Calculated properties

Formula & Space group & Case & Method & Remark & Result \\
\hline
Nb$_{3}$Co$_{2}$Si & Fd-3m & - & r²SCAN & - & μ_Nb 0.05 μB; μ_Co 1.22 μB \\
Mn$_{2}$IBrCl$_{2}$ & R3m & - & HSE & - & computed energy band gap 2.98 eV \\
zinc-blende GaN & - & - & r²SCAN & - & specific heat c at T = 300 K 0.421 J/(g K) \\
Cs$_{2}$HgOsF$_{6}$ & C2/m & - & r²SCAN & - & μ_Os 1.01 μB \\
KMn(SeO4)2 & P-1 & - & r²SCAN & - & heat of formation -1.22 eV per atom \\
CeRhAs & Pnma & - & revPBE & - & total magnetic moment per atom 0.00 Bohr magnetons per atom \\
Ba$_{2}$Ti$_{4}$O$_{9}$F$_{2}$ & C2/m & Ti-site Al, Wyckoff position 4i (0.17, 0, 0.23) & r2SCAN with HSE06 band edges & further charges may be stable & trap level E$_{t}$ − E$_{v}$ (0/-) 1.13 eV; trap depth E$_{c}$ − E$_{t}$ (0/-) 2.98 eV \\
La3NS3 & Pnma & electrons & HSE06+SOC & - & Seebeck coefficient at 600 K and a carrier concentration of 1e+18 cm⁻³ -515 μV K⁻¹; Seebeck coefficient at 600 K and a carrier concentration of 1e+19 cm⁻³ -319 μV K⁻¹; Seebeck coefficient at 600 K and a carrier concentration of 1e+20 cm⁻³ -142 μV K⁻¹ \\